First-principles data

r2SCAN+rVV10 shifted to the HSE06 gap run on MgTe in I4/m finished: direct-transition absorption onset at α = 1 × 10⁴ cm⁻¹ = 3.45 eV, calculated optical absorption onset relative to Eg = 0.15 eV, direct-transition absorption onset at α = 10 × 10⁴ cm⁻¹ = 4.23 eV, 589 nm absorption coefficient due to k-conserving transitions = 0.00 per μm, theoretical maximum power conversion efficiency of a 0.5 μm thick solar cell from direct absorption = 1.6 %
r2SCAN+rVV10 shifted to the HSE06 gap run on Rb4CaBr6 in R-3c finished: direct-transition absorption onset at α = 1 × 10⁴ cm⁻¹ = 5.57 eV, calculated optical absorption onset relative to Eg = 0.03 eV, direct-transition absorption onset at α = 10 × 10⁴ cm⁻¹ = 6.41 eV, 589 nm absorption coefficient due to k-conserving transitions = 0.00 per μm, theoretical maximum power conversion efficiency of a 0.5 μm thick solar cell from direct absorption = 0.0 %
r2SCAN shifted to the HSE06 gap run on triclinic Ca1 Mo1 O6 Se1 in P-1 finished: direct-transition absorption onset at α = 1 × 10⁴ cm⁻¹ = 3.52 eV, calculated optical absorption onset relative to Eg = 0.10 eV, direct-transition absorption onset at α = 10 × 10⁴ cm⁻¹ = 4.25 eV, 589 nm absorption coefficient due to k-conserving transitions = 0.00 per μm, theoretical maximum power conversion efficiency of a 0.5 μm thick solar cell from direct absorption = 1.1 %
r2SCAN shifted to the HSE06 gap run on tetragonal Ba8 Hf1 O24 Ti7 in I4mm finished: direct-transition absorption onset at α = 1 × 10⁴ cm⁻¹ = 3.76 eV, calculated optical absorption onset relative to Eg = 0.41 eV, direct-transition absorption onset at α = 10 × 10⁴ cm⁻¹ = 4.31 eV, 589 nm absorption coefficient due to k-conserving transitions = 0.00 per μm, theoretical maximum power conversion efficiency of a 0.5 μm thick solar cell from direct absorption = 0.3 %